Calculations on Tl2VO4(AsO4) [I-4m2] with r2SCAN+rVV10 (remark: no self-trapped carrier was found) yield an EST (electron) of 0.00 eV.